{"compound": "La2AgZn4Al3", "space_group": "P-4m2, no. 115", "method": "r2SCAN", "permittivity at 633 nm (ε1)": -2.9, "permittivity at 633 nm (ε2)": 23}